r²SCAN run on Ba1 N8 Si6 [#44] finished: field gradient Vzz (Ba) = 9.82 ×10²¹ V/m², field gradient's asymmetry (Ba) = 0.77, quadrupole coupling size (Ba) = 56.0 MHz, highest NQR line (Ba) = 30.7 MHz
r²SCAN run on Hf1 Si1 Ti1 [#189] finished: field gradient Vzz (Hf) = -6.32 ×10²¹ V/m², field gradient's asymmetry (Hf) = 0.84, quadrupole coupling size (Hf) = 515 MHz, highest NQR line (Hf) = 102 MHz, field gradient Vzz (Ti) = 2.13 ×10²¹ V/m², field gradient's asymmetry (Ti) = 0.86
r2SCAN+U run on Br8 In1 Np1 Tl2 [#10] finished: field gradient Vzz (Tl) = 7.75 ×10²¹ V/m², field gradient's asymmetry (Tl) = 0.78, field gradient Vzz (In) = -13.8 ×10²¹ V/m², field gradient's asymmetry (In) = 0.14, quadrupole coupling size (In) = 257 MHz, highest NQR line (In) = 42.8 MHz
r2SCAN+U run on Mn3 Nb2 O9 Zn1 [#158] finished: field gradient Vzz (Zn) = 6.18 ×10²¹ V/m², field gradient's asymmetry (Zn) = 0.00, quadrupole coupling size (Zn) = 18.2 MHz, highest NQR line (Zn) = 5.47 MHz
r²SCAN run on KCdBe2F8 [C2/m] finished: field gradient Vzz (K) = -0.68 ×10²¹ V/m², field gradient's asymmetry (K) = 0.07, quadrupole coupling size (K) = 0.995 MHz, highest NQR line (K) = 0.498 MHz, field gradient Vzz (Cd) = 8.29 ×10²¹ V/m², field gradient's asymmetry (Cd) = 0.14
r²SCAN run on Bi1 Mg1 O5 P1 [#14] finished: field gradient Vzz (Bi) = -68.5 ×10²¹ V/m², field gradient's asymmetry (Bi) = 0.54, quadrupole coupling size (Bi) = 699 MHz, highest NQR line (Bi) = 114 MHz, field gradient Vzz (Mg) = 0.89 ×10²¹ V/m², field gradient's asymmetry (Mg) = 0.94
r²SCAN run on Ca2 Mg1 N1 Zn1 [#123] finished: field gradient Vzz (Ca) = -7.33 ×10²¹ V/m², quadrupole coupling size (Ca) = 7.23 MHz, highest NQR line (Ca) = 1.55 MHz, field gradient Vzz (Mg) = -4.92 ×10²¹ V/m², field gradient's asymmetry (Mg) = 0.01
r²SCAN run on Cu2 Pd2 Pt3 [#12] finished: field gradient Vzz (Pd) = -1.31 ×10²¹ V/m², quadrupole coupling size (Pd) = 21.0 MHz, highest NQR line (Pd) = 5.96 MHz, field gradient Vzz (Cu) = -0.82 ×10²¹ V/m², field gradient's asymmetry (Cu) = 0.71
r²SCAN run on Fe5Pt6Zn [C2/m] finished: field gradient Vzz (Zn) = -1.57 ×10²¹ V/m², field gradient's asymmetry (Zn) = 0.48, quadrupole coupling size (Zn) = 4.63 MHz, highest NQR line (Zn) = 1.33 MHz
r2SCAN+U run on H2 Mn2 O5 S1 [#62] finished: field gradient Vzz (Mn) = -5.15 ×10²¹ V/m², field gradient's asymmetry (Mn) = 0.97, quadrupole coupling size (Mn) = 41.1 MHz, highest NQR line (Mn) = 10.9 MHz, field gradient Vzz (H) = 4.27 ×10²¹ V/m², field gradient's asymmetry (H) = 0.02
r²SCAN run on Ge2 Mg2 Ni1 Rh1 [#72] finished: field gradient Vzz (Mg) = -1.21 ×10²¹ V/m², field gradient's asymmetry (Mg) = 0.16, quadrupole coupling size (Mg) = 5.83 MHz, highest NQR line (Mg) = 1.74 MHz, field gradient Vzz (Ni) = -1.40 ×10²¹ V/m², field gradient's asymmetry (Ni) = 0.06
r2SCAN+U run on Fe1 O6 Sr3 Y1 [#167] finished: field gradient Vzz (Y) = -17.4 ×10²¹ V/m², field gradient's asymmetry (Y) = 0.00, field gradient Vzz (O) = 2.32 ×10²¹ V/m², field gradient's asymmetry (O) = 0.55, quadrupole coupling size (O) = 1.44 MHz, highest NQR line (O) = 0.410 MHz
r²SCAN run on ordered MgSe₀.₅S₀.₅ [#156] finished: field gradient Vzz (Se) = 2.33 ×10²¹ V/m², field gradient's asymmetry (Se) = 0.00, field gradient Vzz (S) = -1.14 ×10²¹ V/m², field gradient's asymmetry (S) = 0.00, quadrupole coupling size (S) = 1.92 MHz, highest NQR line (S) = 0.959 MHz
r2SCAN+rVV10 run on Ce2AgBr8 [C2/m] finished: field gradient Vzz (Ag) = 2.97 ×10²¹ V/m², field gradient's asymmetry (Ag) = 0.98
r2SCAN+rVV10 run on Ag1 K2 Nb1 Te4 [#70] finished: field gradient Vzz (Nb) = -1.96 ×10²¹ V/m², field gradient's asymmetry (Nb) = 0.45, quadrupole coupling size (Nb) = 15.1 MHz, highest NQR line (Nb) = 2.48 MHz, field gradient Vzz (Te) = 13.8 ×10²¹ V/m², field gradient's asymmetry (Te) = 0.41
r²SCAN run on Mg3 Rh3 Sc1 [#65] finished: field gradient Vzz (Sc) = 3.32 ×10²¹ V/m², field gradient's asymmetry (Sc) = 0.85, quadrupole coupling size (Sc) = 17.7 MHz, highest NQR line (Sc) = 3.49 MHz
r2SCAN+rVV10 run on Ga2 Mg2 S3 Te2 [#164] finished: field gradient Vzz (Mg) = 0.39 ×10²¹ V/m², field gradient's asymmetry (Mg) = 0.00, quadrupole coupling size (Mg) = 1.87 MHz, highest NQR line (Mg) = 0.562 MHz, field gradient Vzz (Ga) = -7.21 ×10²¹ V/m², field gradient's asymmetry (Ga) = 0.00
r²SCAN run on Ga1 In2 Sr1 [#38] finished: field gradient Vzz (Ga) = 1.38 ×10²¹ V/m², field gradient's asymmetry (Ga) = 0.47, quadrupole coupling size (Ga) = 5.71 MHz, highest NQR line (Ga) = 2.95 MHz
r²SCAN run on CmTeF [#129] finished: field gradient Vzz (Te) = -3.60 ×10²¹ V/m², field gradient's asymmetry (Te) = 0.05, field gradient Vzz (F) = -0.50 ×10²¹ V/m², field gradient's asymmetry (F) = 0.00
r²SCAN run on N1 Nb1 Ti2 Zn1 [#123] finished: field gradient Vzz (Ti) = -9.26 ×10²¹ V/m², field gradient's asymmetry (Ti) = 0.51, quadrupole coupling size (Ti) = 55.3 MHz, highest NQR line (Ti) = 11.5 MHz, field gradient Vzz (Nb) = -12.5 ×10²¹ V/m², field gradient's asymmetry (Nb) = 0.00
r2SCAN+rVV10 run on Al1 Sc1 Se3 [#62] finished: field gradient Vzz (Sc) = 1.07 ×10²¹ V/m², field gradient's asymmetry (Sc) = 0.15, quadrupole coupling size (Sc) = 5.70 MHz, highest NQR line (Sc) = 1.22 MHz, field gradient Vzz (Al) = -0.47 ×10²¹ V/m², field gradient's asymmetry (Al) = 0.76
r²SCAN run on Y2WO6 [P2/c] finished: field gradient Vzz (W) = -27.5 ×10²¹ V/m², field gradient's asymmetry (W) = 0.34
r²SCAN run on C4 Nb2 Ta1 Ti1 [#10] finished: field gradient Vzz (Ti) = -0.34 ×10²¹ V/m², field gradient's asymmetry (Ti) = 0.81, quadrupole coupling size (Ti) = 2.03 MHz, highest NQR line (Ti) = 0.404 MHz, field gradient Vzz (Ta) = -2.53 ×10²¹ V/m², field gradient's asymmetry (Ta) = 0.79
r2SCAN+rVV10 run on Ag1 Cl6 Pb2 Tl1 [#146] finished: field gradient Vzz (Tl) = 7.53 ×10²¹ V/m², field gradient's asymmetry (Tl) = 0.00, field gradient Vzz (Ag) = 1.34 ×10²¹ V/m², field gradient's asymmetry (Ag) = 0.00